LiBe₂InTe₄ in #82 by HSEsol => energy of formation -0.60 eV per atom
MgZnTe₂ in #115 by LDA => energy of formation -0.59 eV per atom
vanadium sesquioxide in #12 by r2SCAN+U => energy of formation -2.35 eV per atom [experiment: V2O3 (R-3c): formation enthalpy -1210 kJ/mol (298 K)]
Ti₂SiGe in #47 by PBEsol (remark: doubtful: it includes the strain energy of another functional's geometry) => energy of formation -0.56 eV per atom
HfZrSi₂O₈ in #119 by PBEsol => energy of formation -3.29 eV per atom
KScOCl2 in P4/mmm by r2SCAN => energy of formation -2.61 eV per atom
K2MgAs2 in P-421m by HSEsol => energy of formation -0.50 eV per atom
NbTaVC₂ in #160 by PBEsol => energy of formation -0.57 eV per atom
SrLa2Sn3O9 in P-3m1 by SevenNet-0 (machine-learned potential) => energy of formation -2.16 eV per atom
Na₃Be₄As₄ in #187 by PBE => energy of formation -0.24 eV per atom
HfSiC₂ in #115 by r2SCAN (remark: doubtful) => energy of formation -0.14 eV per atom
RbBa₂Nb₃O₁₀ in #123 by r2SCAN => energy of formation -3.04 eV per atom